Calculated properties

## Ca₂SiS₄ (Pnma)
the RPA on formation and cohesion (on r2SCAN's orbitals) results
formation energy E_f at the RPA level: -1.78 eV per atom
atomisation energy per atom within the random phase approximation (RPA): 4.42 eV per atom

## NbV₂P (Cmcm)
the RPA on formation and cohesion (on r2SCAN's orbitals) results
formation energy E_f at the RPA level: -0.74 eV per atom